First-principles data

Compound, Symmetry, Case, Method, Result
RbNdO2, R-3m, -, DFT (r2SCAN), conduction-band effective mass parallel to the ab plane 0.61 m_e; electron effective mass along [001] 0.62 m_e
Ti3TaTl2C2 (titanium tantalum thallium carbide), P3m1, -, hybrid DFT (HSE06), mean density of states in a window of roughly ±0.2 eV centred on E_F 0.260 states/eV per atom
Sb2AsS2, C2/m, "Co-on-As substitution (Co_As), on 1 of 6 sublattice sites", rVV10, mean density of states in a window of roughly ±0.4 eV centred on E_F 0.157 states/eV per atom
intermetallic RhPt, Pm-3m, -, DFT (r2SCAN), mean density of states in a window of roughly ±0.2 eV centred on E_F 1.465 states/eV per atom; ⟨v_F⟩ 3.873 10⁵ m/s; isotropically averaged Drude plasma energy 8.031 eV; ρ_0λ averaged over transport directions 4.757 10⁻¹⁶ Ω m²
C26H16CuN4O4, P-1, -, r²SCAN+rVV10, incompressibility 19 GPa
Ta4WC5 (tantalum tungsten carbide), I4/mmm, -, hybrid DFT (HSE06), mean density of states in a window of roughly ±0.2 eV centred on E_F 0.308 states/eV per atom
PtP2 (100)/Pb2ZrTiO6 (110) [perovskite (100)] stack, -, -, r²SCAN+rVV10, work per unit area to separate the interface into two free surfaces 1.00 J/m2; shortest nearest-neighbour distance across the interface 1.64 angstrom; interfacial dipole 2.23 eV
SrCu, R-3m, -3% uniaxial strain along [0001], r²SCAN+SOC, mean density of states in a window of roughly ±0.2 eV centred on E_F 0.539 states/eV per atom; ⟨v_F⟩ 5.089 10⁵ m/s; E_strain 3.191 meV atom⁻¹; uniaxial normal stress (compression negative) -1.051 GPa